{"formula": "orthorhombic C5H3NO3S", "sg": "Pna21", "xc": "r²SCAN+rVV10", "mean Bader basin volume (C) [Å³]": 9.8, "mean Bader basin volume (H) [Å³]": 5.5, "mean Bader basin volume (O) [Å³]": 16.5, "mean Bader basin volume (N) [Å³]": 7.3, "mean Bader basin volume (S) [Å³]": 23.6}
{"formula": "hexagonal Zr6VBi2", "sg": "P-62m", "xc": "r²SCAN", "mean Bader basin volume (Zr) [Å³]": 19.4, "mean Bader basin volume (V) [Å³]": 23.2, "mean Bader basin volume (Bi) [Å³]": 33.1}
{"formula": "triclinic samarium selenite (Sm2(SeO3)3)", "sg": "P-1", "xc": "r²SCAN", "mean Bader basin volume (Sm) [Å³]": 14.9, "mean Bader basin volume (Se) [Å³]": 16.4, "mean Bader basin volume (O) [Å³]": 14.8}
{"formula": "monoclinic Ba2CeBe2P4", "sg": "C2/m", "xc": "r²SCAN", "mean Bader basin volume (Ba) [Å³]": 27.3, "mean Bader basin volume (Ce) [Å³]": 19.1, "mean Bader basin volume (Be) [Å³]": 2.8, "mean Bader basin volume (P) [Å³]": 32.1}